Calculated properties

| formula | symmetry | functional | result |
|---|---|---|---|
| half-Heusler MgNiBi | F-43m | r²SCAN | unit-cell volume (Z = 4) 238.3 Å³; volume per atom 19.86 Å³ |
| Na$_2$Cu$_2$TeO$_6$ | C2/m | r²SCAN | volume of the unit cell 269.7 Å³; number of atoms in the cell 22 |
| LuCoI | P-3m1 | r²SCAN+rVV10 | unit-cell volume 151.3 Å³; number of atoms in the cell 6; volume per atom 25.21 Å³ |
| KCdF$_3$ | Pnma | r²SCAN+rVV10 | conventional cell volume (Z = 4) 297.6 Å³ |
| CsCl-type MgRh | - | MACE-MPA-0 (machine-learned potential) | unit cell volume (Z = 1) 30.79 Å³ |
| Li$_{12}$CaHg | Fm-3c | r²SCAN | cell volume V 2456 Å³; number of formula units Z 8 |
| TaSe$_2$ | P6$_3$/mmc | rev-vdW-DF2 | cell volume V (Z = 2) 135.2 Å³ |
| Na$_2$LiCuTe$_2$ | Ibam | r²SCAN | cell volume 565.0 Å³; number of atoms in the cell 24; volume per atom 23.54 Å³ |
| SrMo$_6$Se$_2$S$_6$ | R-3 | r²SCAN | unit cell volume (hexagonal axes) 897.3 Å³; number of formula units Z 3 |
| Cs$_2$NaInI$_4$ | P2/m | mBEEF | unit cell volume 397.1 Å³; number of formula units Z 1 |
| Mg$_2$ZnSn$_5$O$_8$ | Pmm2 | rVV10 | volume of the conventional unit cell 277.0 Å³; number of atoms in the cell 16 |
| ordered Na$_{0.5}$Li$_{1.5}$ZnI$_4$ | R-3m | r²SCAN+rVV10 | unit cell volume (hexagonal axes, 42 atoms) 1321 Å³ |
| Ca$_4$Ag$_3$Au | Pmm2 | r²SCAN | cell volume V 210.6 Å³; number of formula units Z 1; volume per atom 26.33 Å³ |
| Ni$_2$CuSn | Amm2 | r²SCAN | volume of the conventional unit cell (Z = 4) 207.2 Å³ |
| MgMn$_2$Bi$_2$ | P4$_2$/nnm | r²SCAN+rVV10 | unit cell volume 281.5 Å³; number of atoms in the cell 10; volume per atom 28.15 Å³ |
| Ti$_2$InN | R-3m | SOGGA | conventional cell volume (hexagonal axes) 167.4 Å³; number of atoms in the cell 12 |